Calculated properties

Ti3Sn (Cmcm) by MS-B86bl => volume of the unit cell 285.9 Å³, number of formula units Z 4